Q: What does r2SCAN+rVV10 give for P21/m MoTe2(001) on Fm-3m NaCl(110) (remark: this method failed a lab check: work of separation)?
A: The interfacial work of separation is 0.217 J/m².

Q: What does r2SCAN give for SrMn2AsP (space group I4mm, No. 107)?
A: The modulus of rigidity (G) is 25.5 GPa, the Young's modulus E is 65.9 GPa, the negative ratio of transverse to axial strain is 0.29, the mass density is 4.85 g/cm3, the modulus of hydrostatic compression is 52.8 GPa and the universal elastic anisotropy (AU) is 1.8.

Task: estimate the r2SCAN result for K4Li2AlGaP4 (space group I222) (+1.5% biaxial strain in the (001) plane).
Answer: average volume per atom 23.5 A^3/atom

Q: What does r2SCAN+rVV10 give for CaB2Se6 (space group Cmce)?
A: The B 2p orbital occupancy per atom is 2.4, the Se 4p orbital occupancy per atom is 4.3 and the occupied Se 4p band center relative to the valence band maximum is -3.19 eV.

Q: What does r2SCAN+rVV10 give for the Li2PdO2(011) [Immm]/MgMoN2(0001) [P63/mmc] interface?
A: The interfacial work of separation is 2.66 J/m², the shortest interatomic distance across the interface is 1.90 Å and the dipole potential step across the interface is -0.96 eV.

Task: estimate the r2SCAN result for CaPt3P (space group P4mm).
Answer: spectral width of the hyperbolic regime 0.00 eV and mean imaginary dielectric constant ε₂ due to interband transitions at wavelengths of 800 to 2500 nm 24

Q: What does r2SCAN+rVV10 with HSE06 band edges give for the point defect F_i in SnPO3F (space group P21/c, No. 14)?
A: The E_ZPL (electron capture, initial charge 0) is 3.30 eV, the reorganisation energy λ for electron capture by a centre of charge 0 is 2.02 eV, the vertical emission energy for radiative electron capture by the 0 state is 1.28 eV and the PL FWHM (300 K, electron capture, initial charge 0) is 0.87 eV.

Q: What does r2SCAN give for Nb4CoPtAl6 (space group P-3m1, No. 164) (-1.6% biaxial strain in the (0001) plane)?
A: The average volume per atom is 14.8 A^3/atom.

Task: estimate the r2SCAN result for MgPd6Cu2 (space group P-3m1, No. 164).
Answer: avg. Bader vol. (Mg) 5.1 Å^3, avg. Bader vol. (Pd) 16.7 Å^3 and avg. Bader vol. (Cu) 11.8 Å^3

Q: What does HSE06 give for Ca8Fe5Al3O20 (space group P1)?
A: The calculated direct band gap is 3.60 eV.

Task: estimate the HSE06 result for Te substituting for Si at the C54-TiSi2(010)/Si(001) interface (1.35×10¹⁴ per cm²) (remark: a nearly equal site gives another shift; the contact is strongly strained; an idealized interface; the same calculation in r2SCAN failed its lab check).
Answer: energy change on moving the impurity from the main interface site to a substitutional site in the silicon interior 2.26 eV, energy at the substitutional site in the third Si atomic layer relative to the main interface site 0.03 eV, energy change on moving the impurity from the main interface site to a substitutional Si site in the second atomic plane of C54-TiSi2 0.00 eV and energy difference between X_Si in bulk TiSi2 (C54) and the impurity at the main interface site (bulk minus interface) 0.70 eV

Task: estimate the r2SCAN+U result for Na2Mn3Cl8 (space group R-3m).
Answer: high-frequency edge of the phonon DOS 284 cm⁻¹, highest zone-center longitudinal optical phonon frequency 281 cm⁻¹, phonon band center 155 cm⁻¹, Debye temperature from the mean lattice vibrational frequency 297 K, maximum phonon gap 0 cm⁻¹ and zero-point vibrational energy 28.8 meV per atom

Q: What does r2SCAN+U give for Li4NiTaO6 (space group C2, No. 5)?
A: The total magnetic moment per atom is 0.00 μ_B/atom.

Q: What does r2SCAN with spin–orbit coupling give for electrons in r-BS (space group R-3m)?
A: The maximum PF/τ at 300 K is 56 ×10¹⁰ W/(m K² s), the maximum PF/τ at 600 K is 120 ×10¹⁰ W/(m K² s) and the maximum PF/τ at 900 K is 190 ×10¹⁰ W/(m K² s).

Task: estimate the r2SCAN+rVV10 shifted to the HSE06 gap result for NaTl2Br3 (space group Immm, No. 71).
Answer: a-axis refractive index at 589 nm 2.11, nb(589 nm) 2.21 and refractive index along the c axis at 589 nm 2.19

Q: What does r2SCAN+rVV10 give for a (100) slab of Cs3SbO3 (space group P213, No. 198) (outermost layer 2 Cs, subsurface O, from the bulk band edges)?
A: The surface electron affinity χ is -0.28 eV.